Calculated properties

CaSc<sub>5</sub>Al<sub>2</sub> (#38); PBE; cell volume (16 atoms): 367.0 Å³
Cu<sub>13</sub>Al<sub>3</sub> (#38); r2SCAN; unit cell volume (Z = 2): 382.7 Å³; volume per atom: 11.96 Å³